H5NCl2 [Imm2] by rev-vdW-DF2 -> conventional cell volume 221.8 Å³, number of formula units Z 2
L12 Pt3Ag [Pm-3m] by MACE-MPA-0 (machine-learned potential) -> unit cell volume (Z = 1) 63.55 Å³
Ti4N3O [Cmmm] by HSE03+SOC -> unit cell volume 151.1 Å³, number of atoms in the cell 16
Ga2NP [Pmc21] by PET-MAD-S 1.6 (machine-learned potential) -> unit cell volume (Z = 2) 123.1 Å³, volume per atom 15.38 Å³
Mg3Co8InB8 [P-1] by DFT (r2SCAN) -> unit cell volume 408.8 Å³, number of atoms in the cell 40
Hf2Ni3Si4 [Cmce] by DFT (r2SCAN) -> unit-cell volume 477.4 Å³, number of atoms in the cell 36, volume per atom 13.26 Å³
Cu2CdSiSe4 [Ama2] by MACE-MPA-0 (machine-learned potential) -> unit cell volume (Z = 4) 756.7 Å³, volume per atom 23.65 Å³
Ca2TaN3 [C2/c] by PET-OMat-S+D3(BJ) (machine-learned potential) -> unit cell volume 364.6 Å³, number of formula units Z 4
In2SbBi [I-42d] by PET-OMAD-S (machine-learned potential) -> volume of the unit cell 579.2 Å³, number of formula units Z 4
tetragonal LaC2 [I4/mmm] by DFT (PBEsol) -> cell volume V (6 atoms) 98.74 Å³
MgGa4 [I4/m] by BLYP -> cell volume 208.6 Å³, number of atoms in the cell 10
cubic K2GeF6 by hybrid DFT (HSE06) -> cell volume V (Z = 4) 577.8 Å³